According to r²SCAN, SrCaAgSi₃ (No. 69) has a mean interband ε2 from 800 to 2500 nm of 13. At the r²SCAN level, NbNiAu (C2/m) shows a mean interband ε2 from 800 to 2500 nm of 32.